Within r2SCAN + spin-orbit coupling, holes in hexagonal Ga₂P₃O₉F₃ in P6₃/m (remark: The holes are so heavy that they may hop rather than move in bands, which the calculation assumes) is found to have a S (600 K, doping 1e+18 cm⁻³) of 873 μV K⁻¹, a S (600 K, doping 1e+19 cm⁻³) of 675 μV K⁻¹, a S (600 K, doping 1e+20 cm⁻³) of 476 μV K⁻¹ and a S (600 K, doping 1e+21 cm⁻³) of 279 μV K⁻¹.